Computed values

According to SevenNet-0 (machine-learned potential), MnB₄ (manganese boride) (space group Pnnm) has a conventional cell volume of 71.92 Å³ and a number of formula units Z of 2.

According to DFT-r2SCAN, intermetallic Nb₃Ag₅ (space group P4/nmm) has a unit cell volume of 1411 Å³ and a number of atoms in the cell of 80.

According to GFN1-xTB (tight binding), In₄SbP₃ (space group P4̄3m) has a unit-cell volume of 225.8 Å³ and a number of formula units Z of 1.

At the r²SCAN+SOC level, In₂GaAlAs₄ (indium gallium aluminum arsenide) (space group R3m) shows a unit cell volume (hexagonal axes) of 613.7 Å³, a number of formula units Z of 3 and a volume per atom of 25.57 Å³.

According to DFT-PBE, Ga₅InN₆ (gallium indium nitride) (space group P2/m) has a unit cell volume of 126.8 Å³ and a number of formula units Z of 1.

According to DFT-r2SCAN, Ga₄AlP₄As (space group Cm) has a unit cell volume (20 atoms) of 415.0 Å³ and a volume per atom of 20.75 Å³.

At the DFT-PBEsol level, ScNbO4 (space group Cmmm) shows a volume of the conventional unit cell (Z = 2) of 143.4 Å³.

According to r²SCAN+rVV10, Rb₃GeS₃ (space group C2/m) has a volume of the unit cell (Z = 4) of 856.8 Å³.

According to DFT-HSE06, Sn₄SiGe₃ (space group Pmm2) has a volume of the conventional unit cell of 226.0 Å³ and a number of formula units Z of 1.

At the PET-MAD (a learned potential that was trained on r²SCAN), at its own relaxed structure and not DFT's level, A15 Mo₃Ga shows a unit cell volume (8 atoms) of 121.0 Å³.

According to r²SCAN+rVV10, Co₆HfZr₂Si₆ (cobalt hafnium zirconium silicide) (space group Fmmm) has a unit cell volume of 787.5 Å³ and a number of formula units Z of 4.

At the SevenNet-0 (machine-learned potential) level, CrPAs (space group C2/m) (remark: doubtful: it relaxed to a cell whose proportions differ from the given one's by over 8%) shows a volume of the unit cell of 171.7 Å³, a number of atoms in the cell of 12 and a volume per atom of 14.31 Å³.

At the r²SCAN+U level, LuFe₄Hf₃O₁₂ (lutetium iron hafnium oxide) (space group P1) shows a volume of the unit cell of 235.8 Å³ and a number of atoms in the cell of 20.

At the AM05 level, MgLi₂SiTe₄ (space group I4̄2m) shows a unit cell volume (Z = 2) of 485.1 Å³ and a volume per atom of 30.32 Å³.

At the PET-OMAD-S (machine-learned potential) level, Rb3I2Cl (space group Cmcm) shows a cell volume (Z = 4) of 1049 Å³.

According to PET-OMat-S (machine-learned potential), intermetallic Mg₃Ti₂Ru (space group P4/mmm) has a unit cell volume (6 atoms) of 113.5 Å³.